We ran r2SCAN+rVV10 on TiGe₂ (111) [Fddd] on top of LaCuOSe (102) [P4/nmm] (remark: this method failed a lab check: work of separation) and found that its work of separation W_sep is 0.88 J/m^2.
When K₂GaScO₄ [P2/m] is calculated with DFT-HSE06 (remark: without LO-TO splitting), the highest optical phonon frequency at Γ is 574 cm^-1.
We ran DFT-r2SCAN on AgCrTeO₆ [Cc] and found that its bulk modulus B is 105 GPa.
When MoN (101̄0) [P6₃mc] on top of SrNb₄O₆ (001) [P4/mmm] is calculated with r2SCAN+rVV10, the work of separation W_sep is 1.68 J/m^2, the shortest nearest-neighbor distance across the interface is 2.05 Å and the Φ(film) − Φ(substrate) is 1.19 eV.
We ran DFT-r2SCAN on MnNi₅ [Cmmm] and found that its lowest optical phonon frequency at Γ (imaginary shown as negative) is 189.0 cm^-1.
We ran r2SCAN+U shifted to the HSE06 gap on Mn3Fe(PO4)4 [Cm] and found that its refractive index in the long-wavelength limit is 1.87, its electronic contribution to the dielectric constant is 3.51, its RI at 589 nm is 1.94, its double refraction at long wavelengths is 0.101, its Δn(589 nm) is 0.123 and its Abbe number is 13.
We ran DFT-r2SCAN on CrZr₃S₆ [R3̄] and found that its largest sphere-integrated spin magnetisation is 3.39 Bohr magnetons.
We ran r2SCAN+rVV10 on C₁₂H₃₄Gd₂N₂O₂₆P₄ [P1̄] and found that its spin splitting between the valence band edges is 0.01 eV and its width of the fully spin-polarized energy window above the CBM is 0.00 eV.
We ran DFT-r2SCAN on ZrTi₃ [Pmmn] and found that its elastic constant C44 is 38.9 GPa, its elastic constant C55 is 43.8 GPa and its elastic constant C66 is 44.5 GPa.
We ran DFT-PBEsol on V₄Cr [I4/m] and found that its bulk modulus B is 211 GPa.
We ran DFT-PBEsol on InGa5N3As3 [Pmm2] and found that its cell volume per atom is 17.1 Å³ per atom.
When GaAl3Sb4 [P-4m2] is calculated with DFT-PBEsol, the cell volume per atom is 29.0 Å³ per atom.
We ran DFT-r2SCAN on Ir₂Cu₂Zn₅ [P1̄] and found that its ħω_p is 4.81 eV, its square root of the mean-square Fermi velocity is 6.57 ×10⁵ m/s, its ρλ is 14.7 ×10⁻¹⁶ Ω m², its ħω_p,min is 3.55 eV, its maximum Drude plasma frequency is 5.49 eV and its resistivity scaling figure of merit ρλ for the best axis is 11.9 ×10⁻¹⁶ Ω m².
We ran DFT-r2SCAN on Li₃AlGeO₅ [Pna2₁] and found that its occupation n_2p per O atom is 5.2 and its normalized first moment of the occupied O 2p projected density of states about the VBM is -1.94 eV.
When Pd₆AlSn₂ [P6̄2m] is calculated with DFT-r2SCAN, the nearest-neighbour bond length d(Pd–Al) is 2.48 Å and the nearest-neighbour bond length d(Pd–Sn) is 2.66 Å.
We ran SCAN+rVV10 on PtHgS₂ [P3m1] and found that its directionally averaged hole effective mass (harmonic mean) is 0.557 m₀.
When ScZn₁₁ [I4₁/amd] is calculated with DFT-r2SCAN, the principal component of the electric field gradient at the scandium site is -0.29 ×10²¹ V/m², the η of the EFG at Sc is 0.00, the Sc quadrupolar coupling constant C_Q (absolute value) is 1.52 MHz and the highest-frequency Sc NQR line is 0.326 MHz.
When Sc5O7 [C2/m] is calculated with DFT-r2SCAN, the Sc 3d contribution to N(E_F) in states per eV per Sc atom is 0.25 and the O 2p contribution to N(E_F) in states per eV per O atom is 0.016.
When A15 Mo₃Ge [Pm3̄n] is calculated with vdW-DF, the computed band gap E_g is 0.00 eV. Measurements on it find a band gap of 0 eV (A15, a metal, no gap).
When Ca₂MgSi₂O₇ [P2₁/c] is calculated with DFT-r2SCAN, the electron DOS mass m_de is 0.47 m₀, the effective density of states at the conduction band edge at 300 K is 8.2e+18 cm⁻³, the energy separation between the two lowest conduction bands is 1.55 eV, the valence-band hole effective mass is 6.3 m₀, the hole DOS mass m_dh is 5.5 m₀ and the effective density of states at the valence band edge at 300 K is 3.2e+20 cm⁻³.
When In5AlN6 [P3m1] is calculated with DFT-HSE06, the computed E_g (direct) is 1.045 eV.
We ran TASK on Ca₄Bi₆O₁₃ [Amm2] and found that its directionally averaged hole effective mass (harmonic mean) is 1.297 m₀.
When RhCu₇ [Fm3̄m] is calculated with DFT-r2SCAN, the ħω_p is 5.41 eV, the square root of the mean-square Fermi velocity is 5.33 ×10⁵ m/s and the ρλ is 9.92 ×10⁻¹⁶ Ω m².
When stannite Cu₂ZnGeSe₄ (under +3.6% shear between [001] and [100]) is calculated with DFT-r2SCAN (remark: without LO-TO splitting), the highest optical phonon frequency at Γ is 266 cm^-1.